Calculated properties

CaLaAgSSe$_2$ (Cmcm, No. 63) by DFT-r2SCAN => volume of the conventional unit cell (Z = 4) 607.5 Å³
CsGaS$_2$-mC16 (C2/c, No. 15) by r2SCAN+rVV10 => unit cell volume 482.7 Å³, number of formula units Z 4, volume per atom 30.17 Å³
BaNiGe$_3$ (I4mm, No. 107) by DFT-r2SCAN => unit cell volume (Z = 2) 203.1 Å³
Ag$_3$NbS$_4$ (P$\bar{4}$3m, No. 215) by PET-OMat-S+D3(BJ) (machine-learned potential) => cell volume 209.3 Å³, number of atoms in the cell 8
Ta2NbSnSe8 (Pmm2) by rev-vdW-DF2 => volume of the conventional unit cell (12 atoms) 280.7 Å³, volume per atom 23.39 Å³
aluminum arsenide by TPSS => cell volume 185.9 Å³, number of atoms in the cell 8, volume per atom 23.24 Å³
TbCuAl$_2$ (Cmcm, No. 63) by DFT-r2SCAN => volume of the unit cell 289.6 Å³, number of atoms in the cell 16
AgAlSiSe$_4$ (I$\bar{4}$, No. 82) by DFT-r2SCAN => cell volume V (Z = 2) 357.3 Å³
Hg5ZnSe5Te (P3) by PET-MAD-S 1.6 (machine-learned potential) => unit-cell volume (Z = 1) 352.0 Å³
Bi2Fe4O9 (Pbam) by r2SCAN+U => unit cell volume (Z = 2) 410.4 Å³
Rb3FeO4 (Fmm2) by r2SCAN+U => unit cell volume 627.8 Å³, number of formula units Z 4
KTmS2 (R-3m) by DFT-r2SCAN => cell volume (hexagonal axes, Z = 3) 303.9 Å³, volume per atom 25.32 Å³